Task: estimate the r2SCAN+U result for Cl1 Co1 O3 Sr2 in P21/m.
Answer: formation energy -2.43 eV per atom

Task: estimate the optB86b-vdW result for Al1 Fe7 in Fm-3m.
Answer: formation energy 0.00 eV per atom

Q: What does r2SCAN+rVV10 give for Ta3Br7 in Cmce?
A: The formation energy is -1.02 eV per atom.

Q: What does RPA@r2SCAN give for Zr2C in P-3m1?
A: The formation energy is -0.68 eV per atom.

As measured, MoO3·H2O (P-1) has a formation enthalpy of -256.9 kcal/mol for H2MoO4 (white, 298 K).
Q: What does r2SCAN+rVV10 give for α-MoO3·H2O?
A: The formation energy is -1.64 eV per atom.

Q: What does r2SCAN+U give for Al1 Mo1 O6 V1 in P42nm?
A: The formation energy is -2.52 eV per atom.

Task: estimate the r²SCAN result for Au1 Pd2 Sc2 in C2/c.
Answer: formation energy -0.83 eV per atom

Task: estimate the SCAN result for Al20 La1 Ti2 in Fd-3m.
Answer: formation energy -0.27 eV per atom